Computed values

## PdGe (P213)
DFT (LDA) results
density of states within about 0.2 eV of the Fermi level: 0.321 states/eV per atom

## CaY₃ (#187)
HISS results
density of states within about 0.2 eV of the Fermi level: 1.123 states/eV per atom
mean Fermi velocity: 1.771 10⁵ m/s

## Zr2S (P63/mmc), at 7.5 GPa
hybrid DFT (HSE06) results
density of states within about 0.2 eV of the Fermi level: 0.294 states/eV per atom

## La4Ag3Au (P4/mmm), at 1 GPa
BEEF-vdW results
density of states within about 0.2 eV of the Fermi level: 1.169 states/eV per atom

## Cu₅Ta (#65)
r2SCAN+rVV10 results
density of states within about 0.2 eV of the Fermi level: 0.554 states/eV per atom

## NiPtTiZn (#119), -1.5% uniaxial strain along [100]
LAK results
remark: doubtful: the average over energy may be far from the value at the Fermi level itself, and can even change the other way
density of states within about 0.2 eV of the Fermi level: 0.364 states/eV per atom

## AuC₂SbTi₄ (#187)
vdW-DF2 results
density of states within about 0.2 eV of the Fermi level: 0.836 states/eV per atom

## CaYAuSn (F-43m), (110) surface, 10.3 Å film
optB88-vdW results
remark: doubtful
density of states within about 0.2 eV of the Fermi level: 0.309 states/eV per atom

## ZrWMo2 (Fm-3m)
DFT (PBEsol) results
density of states within about 0.2 eV of the Fermi level: 0.746 states/eV per atom
mean Fermi velocity: 6.536 10⁵ m/s
shear modulus (Hill average): 82.04 GPa
Young's modulus (Hill average): 220.2 GPa
elastic constant C11: 389.9 GPa
elastic constant C12: 152.8 GPa

## TaF₄ (tantalum tetrafluoride) (#139), -3% biaxial strain in the (001) plane, other dimensions held
HSE06+D3(BJ) results
density of states within about 0.2 eV of the Fermi level: 0.216 states/eV per atom
energy relative to the unstrained cell: 30.76 meV/atom
mean in-plane stress, positive in tension: -13.37 GPa

## SSe₃TiW (#156)
rVV10 results
density of states within about 0.2 eV of the Fermi level: 0.392 states/eV per atom

## ordered Ga₂S₂Se₀.₅Te₀.₅ (#12), at 6 GPa
DFT (LDA) results
density of states within about 0.2 eV of the Fermi level: 0.400 states/eV per atom

## K₂N₂Ti (#164)
optB86b-vdW results
density of states within about 0.2 eV of the Fermi level: 0.460 states/eV per atom

## GePbSi₃ (#160)
mBEEF results
density of states within about 0.2 eV of the Fermi level: 0.114 states/eV per atom

## Hf2TiS2Se4 (P3m1), -3% biaxial strain in the (0001) plane
r2SCAN+D3(BJ) results
density of states within about 0.2 eV of the Fermi level: 0.123 states/eV per atom
energy relative to the unstrained cell: 20.88 meV/atom
mean in-plane stress, positive in tension: -4.995 GPa

## MoRu₃Si₄ (#146)
BEEF-vdW results
density of states within about 0.2 eV of the Fermi level: 0.648 states/eV per atom

## O₅Ru₂ (#12)
DFT (r2SCAN) results
density of states within about 0.2 eV of the Fermi level: 0.353 states/eV per atom
shear modulus (Hill average): 53.97 GPa
Young's modulus (Hill average): 142.7 GPa
Poisson's ratio (Hill average): 0.322
longitudinal speed of sound in a polycrystal: 6.215 km/s
transverse speed of sound in a polycrystal: 3.185 km/s

## (0 0 1) Mo₆NbTa₂W₃ surface (#71), 13.4 Å film
HSEsol results
remark: doubtful
density of states within about 0.2 eV of the Fermi level: 0.458 states/eV per atom

## AuIn₂NiPd (#156)
DFT (r2SCAN) results
density of states within about 0.2 eV of the Fermi level: 0.465 states/eV per atom

## PdAu3 (P63/mmc), (0001) surface, 9.4 Å film
r2SCAN+SOC results
remark: doubtful
density of states within about 0.2 eV of the Fermi level: 0.383 states/eV per atom

## GePt₇ (#225), -2% uniaxial strain along [110]
DFT (r2SCAN) results
density of states within about 0.2 eV of the Fermi level: 1.027 states/eV per atom
energy relative to the unstrained cell: 3.012 meV/atom
uniaxial stress, positive in tension: -3.817 GPa

## Cu₃Pd₃V₂ (#69)
hybrid DFT (HSE06) results
density of states within about 0.2 eV of the Fermi level: 0.225 states/eV per atom
spin polarisation near the Fermi level: 51.87 %
shear modulus (Hill average): 52.11 GPa
Young's modulus (Hill average): 137.8 GPa
largest spin moment on one atom: 2.392 μB
Poisson's ratio (Hill average): 0.322

## Co₅RuW₂ (#38), +1.5% uniaxial strain along [010]
DFT (LDA) results
density of states within about 0.2 eV of the Fermi level: 0.870 states/eV per atom
energy relative to the unstrained cell: 3.633 meV/atom
uniaxial stress, positive in tension: 6.347 GPa

## Ni2Ag2In5Bi (P3m1), (11-20) surface, 6.8 Å film
DFT (PBEsol) results
density of states within about 0.2 eV of the Fermi level: 0.465 states/eV per atom

## CNb₂O₃Zr₂ (#65)
optB88-vdW results
density of states within about 0.2 eV of the Fermi level: 0.395 states/eV per atom

## F₆Li₂NaW (#148)
BLYP results
remark: doubtful: the average over energy may be far from the value at the Fermi level itself, and can even change the other way
density of states within about 0.2 eV of the Fermi level: 1.623 states/eV per atom

## Sr2In3Sn (Cm)
hybrid DFT (HSE06) results
density of states within about 0.2 eV of the Fermi level: 0.343 states/eV per atom

## BaCuGe₃ (#107), on the lattice of BaAuGe3
DFT (LDA) results
density of states within about 0.2 eV of the Fermi level: 0.265 states/eV per atom

## ClCuK₂ (#63)
DFT (r2SCAN) results
density of states within about 0.2 eV of the Fermi level: 0.203 states/eV per atom

## HfNb2AlC4 (Pmmm)
DFT (r2SCAN) results
density of states within about 0.2 eV of the Fermi level: 0.220 states/eV per atom

## WMoPd4 (P4/mmm), +3% shear strain between [001] and [110]
r2SCAN+rVV10 results
density of states within about 0.2 eV of the Fermi level: 0.718 states/eV per atom

## Ti4C2SnP (P-6m2)
HISS results
density of states within about 0.2 eV of the Fermi level: 0.238 states/eV per atom